Simulation summary

InSb (indium antimonide) / PET-OMAD-S (machine-learned potential) / mean linear thermal expansion coefficient at 300 K: 0.214 10⁻⁶/K / mean Grüneisen parameter at 300 K: 0.026 / heat capacity at constant pressure at 300 K: 48.34 J/(mol K) / entropy at 298.15 K: 87.58 J/(mol K); vs lab value: linear thermal expansion coefficient 4.7 10⁻⁶/K (sphalerite, 300 K), Grüneisen parameter 0.56 (high-temperature value, thermal expansion), heat capacity 48 J/(mol K) (zincblende), standard entropy 86.2 J/(mol K) (298.15 K)
SiON glass (40.8 at.% Si, 14.2 at.% O and 45 at.% N) / r2SCAN+rVV10 (remark: a learned potential made the glass) / vibrational entropy at 300 K: 1.25 k_B per atom / zero-point energy: 111 meV/atom
Y3Mg2Ag3 [Immm] / DFT (r2SCAN) / energy above hull: 70 meV/atom / cohesive energy: 3.27 eV/atom / states at Fermi level: 0.52 per eV per atom / unenhanced Sommerfeld coefficient: 9.76 mJ/(mol K²) / density: 5.60 g/cm³
O1 Si3 Ti4 [No. 65] / PBEsol+DMFT / electronic heat capacity coefficient γ: 14.944 mJ/(mol K²)